DD-r2SCANH gives P4S3 (Pnma) an offset of the lowest direct gap above the band gap computed with DD-r²SCANH of 0.05 eV.